First-principles data

Q: What does r²SCAN give for cubic BePd3Sr (space group Pm-3m)?
A: The ΔEf is -0.5 eV per atom.

Task: estimate the MACE-MPA-0 (machine-learned potential) result for tetragonal ordered Ge0.25Si0.75 (space group P-4m2) (-2.4% biaxial strain in the (001) plane).
Answer: volume 21 Å³/atom